| Compound | Symmetry | Case | Theory | Remark | Result |
|---|---|---|---|---|---|
| La2MgTe4 | R-3m, no. 166 | - | PET-MAD-S 1.6+D3(BJ) (machine-learned potential) | - | softest optical mode frequency at q = 0 (negative if unstable) 33.10 1/cm |
| monoclinic yttria | C2/m, no. 12 | +1.5% uniaxial strain parallel to [100] | HSE06 | - | softest optical mode frequency at q = 0 (negative if unstable) 92.88 1/cm |
| MgCd2Zn2Se5 | Imm2 | - | MACE-MPA-0+D3(BJ) (machine-learned potential) | - | softest optical mode frequency at q = 0 (negative if unstable) 28.76 1/cm |
| BiK2S4Y | P2/m, no. 10 | - | LDA | - | softest optical mode frequency at q = 0 (negative if unstable) 65.83 1/cm |
| As2Cd3O8 | P-1, no. 2 | - | r2SCAN | - | softest optical mode frequency at q = 0 (negative if unstable) -36.34 1/cm |
| CoAsO4 | C2/m | -2.4% biaxial strain in the (100) plane | HSE06+D3(BJ) | - | softest optical mode frequency at q = 0 (negative if unstable) 254.7 1/cm |
| AsCa5P7 | Cm, no. 8 | - | PBEsol | - | softest optical mode frequency at q = 0 (negative if unstable) 96.43 1/cm |
| AgY2 | I4/mcm, no. 140 | - | r2SCAN | - | softest optical mode frequency at q = 0 (negative if unstable) 58.67 1/cm |
| lead aluminate | P6322, no. 182 | - | B1WC | - | softest optical mode frequency at q = 0 (negative if unstable) -139.5 1/cm |
| manganese diantimonide | Pnnm, no. 58 | - | HSE06 | doubtful: it relaxed to a cell whose proportions differ from the given one's by over 8% | softest optical mode frequency at q = 0 (negative if unstable) 35.69 1/cm |
| HfN2Sr | R-3m, no. 166 | lattice parameters set to CaHfN2 values | PET-MAD-S 1.6 (machine-learned potential) | - | softest optical mode frequency at q = 0 (negative if unstable) 135.9 1/cm |
| A15 iron | Pm-3n, no. 223 | +2.4% equibiaxial strain in (001), other strain components zero | MEAM (force field) | - | softest optical mode frequency at q = 0 (negative if unstable) 117.9 1/cm |
| FI2KSn | P21/m, no. 11 | - | rVV10 | - | softest optical mode frequency at q = 0 (negative if unstable) 32.63 1/cm |
| ordered HgSe0.75Te0.25 | Cm, no. 8 | lattice parameters set to Cd4Se3Te values | MACE-MPA-0 (machine-learned potential) | - | softest optical mode frequency at q = 0 (negative if unstable) 14.87 1/cm |
| BrMgSbSe2 | C2/m, no. 12 | - | PBEsol | - | softest optical mode frequency at q = 0 (negative if unstable) 44.69 1/cm; orientationally averaged electronic relative permittivity ε_r,∞ 8.725; isotropic average of the lattice thermal conductivity tensor at 300 K 1.418 W/(m·K); isotopically pure lattice thermal conductivity κ_pure at 300 K, averaged over x, y and z 1.431 W/(m·K); mean long-wavelength refractive index 2.954 |
| KLi3S4Ti | P-43m, no. 215 | - | PET-MAD-S 1.6+D3(BJ) (machine-learned potential) | - | softest optical mode frequency at q = 0 (negative if unstable) 105.5 1/cm |